Computed values

Within r²SCAN+rVV10, Ba5P2O2 (space group Ima2) is found to have a Ba–O nearest-neighbor distance of 2.49 angstrom and a Ba–P nearest-neighbor distance of 3.19 angstrom.

Within r²SCAN+rVV10, Rb2Ag2ThTe4 (space group C2/m) is found to have an Ag–Te nearest-neighbor distance of 2.84 angstrom, a Th–Te nearest-neighbor distance of 3.13 angstrom and a Rb–Te nearest-neighbor distance of 3.61 angstrom.

Within r2SCAN, LiGe3P3 (space group Pmc21) is found to have a Ge–P nearest-neighbor distance of 2.32 angstrom and a Li–P nearest-neighbor distance of 2.75 angstrom.

FrRbAg2F5 (francium rubidium silver fluoride) (space group P4/mmm) was studied in r2SCAN, where its Ag–F nearest-neighbor distance equals 2.21 angstrom, its Rb–F nearest-neighbor distance equals 2.84 angstrom and its Fr–F nearest-neighbor distance equals 3.11 angstrom.

Within r2SCAN, Li2CdUSe4 (lithium cadmium uranium selenide) (space group P2/m) is found to have a Li–Se nearest-neighbor distance of 2.73 angstrom, a U–Se nearest-neighbor distance of 2.80 angstrom and a Cd–Se nearest-neighbor distance of 2.83 angstrom.

Within r2SCAN, Y3Ru3Zn intermetallic (space group Cmcm) is found to have a shortest Ru–Ru bond length of 2.43 angstrom, a Ru–Zn nearest-neighbor distance of 2.60 angstrom and an Y–Ru nearest-neighbor distance of 2.89 angstrom.

Within r2SCAN, Ba4GdPd3O12 (barium gadolinium palladium oxide) (space group C2/m) is found to have a Pd–O nearest-neighbor distance of 1.95 angstrom, a Gd–O nearest-neighbor distance of 2.22 angstrom and a Ba–O nearest-neighbor distance of 2.77 angstrom.

Within r2SCAN, Au7In3 intermetallic (space group P-1) is found to have an Au–In nearest-neighbor distance of 2.77 angstrom and a shortest Au–Au bond length of 2.78 angstrom.

BrCl (space group Cmcm) was studied in r²SCAN+rVV10, where its Br–Cl nearest-neighbor distance equals 2.40 angstrom.

Within r2SCAN, ZnSeO3 (space group Pnma) is found to have a Se–O nearest-neighbor distance of 1.72 angstrom and a Zn–O nearest-neighbor distance of 2.06 angstrom.

Within r2SCAN, TiMnRuSb (space group F-43m) is found to have a Mn–Sb nearest-neighbor distance of 2.66 angstrom, a Ti–Mn nearest-neighbor distance of 2.66 angstrom and a Ti–Ru nearest-neighbor distance of 2.66 angstrom.

K2Li4SbP (space group Pmm2) was studied in r2SCAN, where its shortest Li–Li bond length equals 2.49 angstrom, its Li–P nearest-neighbor distance equals 2.51 angstrom, its Li–Sb nearest-neighbor distance equals 2.75 angstrom and its K–Li nearest-neighbor distance equals 3.33 angstrom.

Ba2Pd2Ga intermetallic (space group Immm) was studied in r2SCAN, where its Pd–Ga nearest-neighbor distance equals 2.61 angstrom and its Ba–Pd nearest-neighbor distance equals 3.33 angstrom.

FePd12Ga3 intermetallic (space group P4/mmm) was studied in r2SCAN, where its Fe–Pd nearest-neighbor distance equals 2.71 angstrom, its Pd–Ga nearest-neighbor distance equals 2.71 angstrom and its shortest Pd–Pd bond length equals 2.71 angstrom.

RaIF (space group P4/nmm) was studied in r²SCAN+rVV10, where its Ra–F nearest-neighbor distance equals 2.76 angstrom and its I–F nearest-neighbor distance equals 3.65 angstrom.

Cs2AcPuS4 (space group P2/m) was studied in r²SCAN+rVV10, where its Pu–S nearest-neighbor distance equals 2.85 angstrom, its Ac–S nearest-neighbor distance equals 2.98 angstrom and its Cs–S nearest-neighbor distance equals 3.47 angstrom.

Within r2SCAN, Mg3Pt2 intermetallic (space group C2/m) is found to have a Mg–Pt nearest-neighbor distance of 2.64 angstrom and a shortest Mg–Mg bond length of 2.78 angstrom.

C7H7IN2O3 (space group P-1) was studied in r²SCAN+rVV10, where its C–I nearest-neighbor distance equals 2.10 angstrom.

Within r²SCAN+rVV10, PaHf2Se6 (protactinium hafnium selenide) (space group C2/m) is found to have a Hf–Se nearest-neighbor distance of 2.65 angstrom and a Pa–Se nearest-neighbor distance of 2.83 angstrom.

Within r2SCAN, Dy3NiGaSe7 (dysprosium nickel gallium selenide) (space group P63) is found to have a Ga–Se nearest-neighbor distance of 2.38 angstrom, a Ni–Se nearest-neighbor distance of 2.54 angstrom and a Dy–Se nearest-neighbor distance of 2.86 angstrom.

Sb7O5F11 (space group C2) was studied in r2SCAN, where its Sb–F nearest-neighbor distance equals 1.95 angstrom and its Sb–O nearest-neighbor distance equals 2.00 angstrom.

C4H14N12O2 (space group P21/c) was studied in r²SCAN+rVV10, where its H–O nearest-neighbor distance equals 0.98 angstrom, its H–N nearest-neighbor distance equals 1.02 angstrom and its C–N nearest-neighbor distance equals 1.31 angstrom.

Nb4AlSiC2 (space group P-6m2) was studied in r2SCAN, where its Nb–C nearest-neighbor distance equals 2.19 angstrom, its Nb–Si nearest-neighbor distance equals 2.66 angstrom and its Nb–Al nearest-neighbor distance equals 2.86 angstrom.

Ti2RhIr5 intermetallic (space group Pbam) was studied in r2SCAN, where its shortest Ir–Ir bond length equals 2.71 angstrom, its Ti–Ir nearest-neighbor distance equals 2.71 angstrom and its Ti–Rh nearest-neighbor distance equals 2.72 angstrom.

Within r2SCAN, Ni5AlB2 (nickel aluminum boride) (space group Immm) is found to have a Ni–B nearest-neighbor distance of 2.00 angstrom and a Ni–Al nearest-neighbor distance of 2.52 angstrom.

Within r2SCAN, Ag8Zn3Al2 intermetallic (space group C2/m) is found to have an Ag–Zn nearest-neighbor distance of 2.53 angstrom, a shortest Zn–Zn bond length of 2.58 angstrom and an Ag–Al nearest-neighbor distance of 2.60 angstrom.

BaSr3F8 (space group Pm-3m) was studied in r2SCAN, where its Sr–F nearest-neighbor distance equals 2.53 angstrom and its Ba–F nearest-neighbor distance equals 2.63 angstrom.

Within r²SCAN+rVV10, CsAgO (cesium silver oxide) (space group I4/mmm) is found to have an Ag–O nearest-neighbor distance of 2.05 angstrom and a Cs–O nearest-neighbor distance of 2.95 angstrom.

Bi5Ru2O12 (bismuth ruthenium oxide) (space group C2/m) was studied in r2SCAN, where its Ru–O nearest-neighbor distance equals 1.95 angstrom and its Bi–O nearest-neighbor distance equals 2.32 angstrom.

Within r2SCAN, BaSrGeO4 (space group P212121) is found to have a Ge–O nearest-neighbor distance of 1.74 angstrom, a Sr–O nearest-neighbor distance of 2.47 angstrom and a Ba–O nearest-neighbor distance of 2.51 angstrom.

langasite-type Ba3Ga3TaSi2O14 was studied in r2SCAN, where its Si–O nearest-neighbor distance equals 1.59 angstrom, its Ga–O nearest-neighbor distance equals 1.82 angstrom, its Ta–O nearest-neighbor distance equals 1.99 angstrom and its Ba–O nearest-neighbor distance equals 2.69 angstrom.

CsPrS2 (space group P63/mmc) was studied in r²SCAN+rVV10, where its Pr–S nearest-neighbor distance equals 2.89 angstrom and its Cs–S nearest-neighbor distance equals 3.49 angstrom.